Crystal, Symmetry, Method, Result
Pt6SiGe, Cm, GGA-PBEsol, unit-cell volume 237.5 Å³; number of formula units Z 2
Li6Ni2Ag, C2/m, MACE-MPA-0 (machine-learned potential), unit-cell volume (Z = 2) 254.2 Å³